r2SCAN meta-GGA run on m-hafnium oxide, tungsten–oxygen complex (W(Hf)–O(i)) (remark: W_Hf–O_i(-2) is lower with its parts further apart) finished: transition level above valence band (-1/-2) = 3.72 eV
r2SCAN meta-GGA run on YV6Sn4 (space group R-3m) finished: states at the Fermi level = 0.42 per eV per atom
r²SCAN+rVV10 run on Sr6SbP2I3 (space group C2/m) finished: mean Bader charge (Sr) = 1.45 e, mean Bader charge (Sb) = -1.98 e, mean Bader charge (P) = -2.06 e, mean Bader charge (I) = -0.86 e
r²SCAN+rVV10 run on Cs2EuNb6Br18 (space group R-3), 151Eu Mössbauer spectrum finished: isomer shift against EuF3 (Eu) = -11.6 mm/s, quadrupole coupling (Eu) = -1.07 mm/s, field gradient Vzz (Eu) = -0.86 ×10²¹ V/m², field gradient's asymmetry (Eu) = 0.00